a film of Ag (100) on BaO (100), coincidence cell 2 was studied in r2SCAN+rVV10, where its smallest cross-interface atomic separation equals 2.68 Å and its interface dipole Δ equals 2.30 eV.
Within LDA, AlCoCu (space group I4mm, No. 107) (remark: doubtful: it includes the strain energy of another functional's geometry) is found to have an E_f of -0.3 eV per atom.
Within PBEsol+D3(BJ), orthorhombic Cu₃Ge is found to have an electronic DOS in a window of about ±0.2 eV centered on the Fermi energy of 0.268 states/eV per atom.
Within PBEsol, Mg₂PbSe₂SnTe₂ (space group P3m1, No. 156) (SL with (m, n) = (1, 1)) is found to have an electron effective mass of 0.32 mₑ.
Within r2SCAN, Ir₆MoTi (space group P6̄m2, No. 187) is found to have a mean net atomic charge of Ti from Bader analysis of 1.63 e, a mean net atomic charge of Mo from Bader analysis of 1.21 e and a mean net atomic charge of Ir from Bader analysis of -0.47 e.
Within r2SCAN, SrLaCuS3 (space group Cmcm) is found to have a me* along a of 0.46 mₑ, an effective electron mass in the b direction of 1.1 mₑ and a conduction-band effective mass along c of 1.1 mₑ.
Within r2SCAN, B₂GaMg₂Ni₅ (space group P4/mbm, No. 127) is found to have an imaginary part of the dielectric constant due to interband transitions at 0.5 eV of 61, an imaginary part of the dielectric constant due to interband transitions at 0.75 eV of 43, an imaginary part of the dielectric constant due to interband transitions at 1 eV of 44, an imaginary part of the dielectric constant due to interband transitions at 1.25 eV of 29, an imaginary part of the dielectric constant due to interband transitions at 1.5 eV of 19 and an imaginary part of the dielectric constant due to interband transitions at 2 eV of 15.
Hf₂Pt₉Ti (space group P3̄m1, No. 164) (-1.5% (0001) biaxial strain) was studied in PBEsol, where its lowest zone-center optical phonon frequency (negative if imaginary) equals 75.16 cm⁻¹.
Within PBEsol, Co₃Ir₃Mo₂ (space group Pm, No. 6) is found to have an E_f of -0.2 eV per atom.
Within r2SCAN+U and HSE06, Sr2NbVO6 (space group I4/m) is found to have an optical permittivity ε_opt of 4.89, an ionic contribution to the dielectric constant of 24.4, a refractive index of 2.21, an optical birefringence of 0.013, a reflectance in the transparent region below the gap of 0.142 and an electronic polarizability volume of 16.8 Å³ per formula unit.
Within r2SCAN+rVV10, C₈H₂₂Al₂F₂N₂O₈P₂ (space group P1̄, No. 2) is found to have a 2p orbital population per N atom (occupied states) of 3.7, a centroid of the occupied N 2p PDOS (E_VBM = 0) of -6.10 eV, a 1s orbital population per H atom (occupied states) of 0.7, a centroid of the occupied H 1s PDOS (E_VBM = 0) of -4.33 eV, a 3p orbital population per Al atom (occupied states) of 0.6 and a centroid of the occupied Al 3p PDOS (E_VBM = 0) of -4.20 eV.
Au₂Ga₃ (space group P3̄m1, No. 164) was studied in r2SCAN, where its E_f equals -0.1 eV per atom.